At the r2SCAN+U level, CrV$_2$P$_3$O$_{12}$ (C2/c, #15) shows a stiffness matrix element C$_{44}$ of 58.5 GPa, a stiffness matrix element C$_{55}$ of 71.2 GPa, a stiffness matrix element C$_{66}$ of 45.1 GPa, a stiffness matrix element C$_{15}$ of 13.1 GPa, a stiffness matrix element C$_{25}$ of 19.7 GPa and a stiffness matrix element C$_{35}$ of -5.2 GPa.
At the r2SCAN+rVV10 level, AlSiTe$_3$ (C2/m, #12) shows a calculated E$_g$ (direct) of 1.484 eV.
According to r2SCAN+U, WCa$_2$Na$_3$O$_6$ (C2/m, #12) has a VB1–VB2 splitting in the spin channel of the VBM of 2.19 eV.
At the DFT (r2SCAN) level, PdBa$_2$Si (Amm2, #38) shows an average imaginary part of the interband relative permittivity (800–2500 nm) of 17.
According to PBEsol+DMFT at 600 K with a fixed double counting, Be$_3$Fe$_4$Si (I4/mcm, #140) (double counting: fixed, bands: pbesol, kelvin: 600) has a percentage of magnetic-ion-derived states at the poorer edge of the DMFT gap E$_g$, reported as 0 if E$_g$ is zero or set by a wide band of 0.00 %.
At the DFT (r2SCAN) level, Ga$_8$Zn$_2$Mg (C2/m, #12) shows a bulk modulus K of 54 GPa.
According to r2SCAN+rVV10, CsRb2Br3 (P-3m1) has a mean Bader basin volume V$_{Bader}$ of Cs of 40.5 Å^3, a mean Bader basin volume V$_{Bader}$ of Rb of 29.9 Å^3 and a mean Bader basin volume V$_{Bader}$ of Br of 48.8 Å^3.
At the DFT (r2SCAN) level, Pt$_5$Ce (P6/mmm, #191) shows an absolute local spin moment on Ce including SOC of 0.83 μ_B.